Computed values

HSE06+SOC gives L12 LuAl3 (Pm-3m) an undoped electrical conductivity over relaxation time at 300 K of 840 ×10¹⁸ per Ω m s, an undoped electrical conductivity over relaxation time at 600 K of 840 ×10¹⁸ per Ω m s and an undoped electrical conductivity over relaxation time at 900 K of 840 ×10¹⁸ per Ω m s.
r2SCAN gives Ti2Ni9Ir (C2/m) a zz component of the Ti electric-field-gradient tensor in its principal axis system of -0.31 ×10²¹ V/m², an electric field gradient asymmetry η at the titanium nucleus of 0.58, a Ti quadrupolar coupling constant CQ (absolute value) of 1.88 MHz and a highest Ti NQR frequency of 0.389 MHz.